First-principles data

Within r²SCAN+rVV10, an amorphous solid of 22.8% PbO, 5.8% Bi2O3, 13.0% Al2O3, 58.5% SiO2 by moles (remark: a learned potential made the glass) is found to have a minimum thermal conductivity κ_min at room temperature from the Cahill model of 0.75 W/mK, a Cahill-Pohl minimum thermal conductivity at high temperature of 0.81 W/mK, a longitudinal acoustic velocity of 4.09 km/s and a shear wave velocity of 2.34 km/s.

Within r²SCAN+rVV10, amorphous H50Si50 at 2.073 g/cm³ (remark: a learned potential made the glass) is found to have a minimum thermal conductivity κ_min at room temperature from the Cahill model of 1.3 W/mK, a Cahill-Pohl minimum thermal conductivity at high temperature of 1.6 W/mK, a longitudinal acoustic velocity of 6.95 km/s and a shear wave velocity of 3.75 km/s.

Within r²SCAN+rVV10, glassy As20Te20Se60 (remark: a learned potential made the glass; its conductivities tend to be high) is found to have a minimum thermal conductivity κ_min at room temperature from the Cahill model of 0.25 W/mK, a Cahill-Pohl minimum thermal conductivity at high temperature of 0.25 W/mK, a longitudinal acoustic velocity of 2.16 km/s and a shear wave velocity of 1.12 km/s.

glassy Si27C48N10H15 (mass density 2.221 g cm⁻³) was studied in r²SCAN+rVV10 (remark: a learned potential made the glass), where its minimum thermal conductivity κ_min at room temperature from the Cahill model equals 1.5 W/mK, its Cahill-Pohl minimum thermal conductivity at high temperature equals 2.2 W/mK, its longitudinal acoustic velocity equals 9.07 km/s and its shear wave velocity equals 5.29 km/s.